Task: estimate the r²SCAN shifted to the HSE06 gap result for CuGe2O7Sr2 (P-421m, tetragonal).
Answer: refractive index for 589 nm light polarised normal to the c axis 1.72 and n (E ∥ c, λ = 589 nm) 1.70

Q: What does r²SCAN+U shifted to the HSE06 gap give for Ba2Ni(BO3)2 (C2/m)?
A: The refractive index (589 nm, nearly ⊥ ab plane) is 1.78, the 589 nm refractive index along an indicatrix axis inclined at 9° to a is 1.87 and the refractive index for 589 nm light polarised at an angle of 8° to the b-axis is 1.88.

Q: What does r²SCAN+rVV10 shifted to the HSE06 gap give for Gd2(C3H2O6)3·6H2O (R32)?
A: The refractive index for 589 nm light polarised normal to the c axis is 1.58 and the n (E ∥ c, λ = 589 nm) is 1.54.

Task: estimate the r²SCAN+rVV10 shifted to the HSE06 gap result for C8H8O2 (P-1, triclinic).
Answer: 589 nm refractive index along an indicatrix axis inclined at 38° to a 1.51, refractive index for 589 nm light polarised at an angle of 47° to the b-axis 1.88 and refractive index for 589 nm light polarised at an angle of 45° to the b-axis 2.05

Q: What does r²SCAN shifted to the HSE06 gap give for CaLaLiS3 (Pnma, orthorhombic)?
A: The refractive index along the a axis at 589 nm is 2.46, the refractive index nb at 589 nm is 2.43 and the n (E ∥ c, λ = 589 nm) is 2.50.

Q: What does r²SCAN shifted to the HSE06 gap give for IrLaO6Y (P-31c, trigonal)?
A: The refractive index for 589 nm light polarised normal to the c axis is 2.92 and the n (E ∥ c, λ = 589 nm) is 2.89.

Q: What does r²SCAN+rVV10 shifted to the HSE06 gap give for Cs6S4Ti (P63mc, hexagonal)?
A: The refractive index for 589 nm light polarised normal to the c axis is 1.71 and the n (E ∥ c, λ = 589 nm) is 2.10.

Task: estimate the r²SCAN shifted to the HSE06 gap result for Se4Ti2V (C2/m, monoclinic).
Answer: principal refractive index at 589 nm approximately along b* 2.56, principal index of refraction at λ = 589 nm with vibration direction 15° from c 3.67 and 589 nm refractive index along an indicatrix axis inclined at 40° to a 4.16

Task: estimate the r²SCAN shifted to the HSE06 gap result for BaO8Si2Te (C2/m, monoclinic).
Answer: 589 nm refractive index along an indicatrix axis inclined at 28° to a 1.70, refractive index nb at 589 nm 1.70 and principal index of refraction at λ = 589 nm with vibration direction 24° from c 1.77

Task: estimate the r²SCAN+rVV10 shifted to the HSE06 gap result for Fr2O2S2U (C2/m, monoclinic).
Answer: 589 nm refractive index along an indicatrix axis inclined at 18° to a 2.01, principal index of refraction at λ = 589 nm with vibration direction 11° from c 2.15 and refractive index nb at 589 nm 2.45

Q: What does r²SCAN+rVV10 shifted to the HSE06 gap give for BiBr4Te2 (P-1, triclinic)?
A: The principal index of refraction at λ = 589 nm with vibration direction 38° from c is 2.39, the 589 nm refractive index along an indicatrix axis inclined at 28° to a is 2.29 and the refractive index for 589 nm light polarised at an angle of 45° to the b-axis is 2.65.

Q: What does r²SCAN+rVV10 shifted to the HSE06 gap give for C6H4N8O3 (C2/c, monoclinic)?
A: The principal index of refraction at λ = 589 nm with vibration direction 52° from c is 1.51, the 589 nm refractive index along an indicatrix axis inclined at 36° to a is 1.94 and the refractive index nb at 589 nm is 2.11.